[r2SCAN+rVV10] P4/mmm PdHg(101)/R-3m BaTiF6(01-12) (remark: this method failed a lab check: work of separation): work of separation W_sep = 0.399 J m⁻²
[r2SCAN+rVV10] R-3m Sb(01-15)/Pm-3m BaZrO3(100) (remark: this method failed a lab check: work of separation): work of separation W_sep = 0.406 J m⁻²
[r2SCAN+rVV10] P-6m2 GaSe(0001)/P6_3/mmc MoS2(0001): work of separation W_sep = 0.265 J m⁻², d_min (film–substrate) = 3.54 Å, interface dipole barrier = -0.0799 eV
[r2SCAN+rVV10] Fm-3m BaO(100)/P4/nmm LaSF(001), coincidence cell 2: work of separation W_sep = 0.348 J m⁻², d_min (film–substrate) = 3.37 Å, interface dipole barrier = -1.18 eV
[r2SCAN+rVV10] P-31m CdAs2O6(10-12)/Fm-3m Rb2O(110), coincidence cell 4: work of separation W_sep = 1.88 J m⁻², d_min (film–substrate) = 1.69 Å, interface dipole barrier = 3.27 eV
[r2SCAN+rVV10] Pn-3m SiC2N4(100)/Ibam Ba2ZnAs2(010): work of separation W_sep = 0.43 J m⁻², d_min (film–substrate) = 2.77 Å, interface dipole barrier = 2.86 eV
[r2SCAN+rVV10] Fm-3m Pt(111)/Pnma SrCaGe(001) (remark: this method failed a lab check: work of separation): work of separation W_sep = 2.95 J m⁻²
[r2SCAN+rVV10] double-layer VSe2 (remark: this method failed a lab check: work of separation): ideal work of separation = 0.352 J m⁻²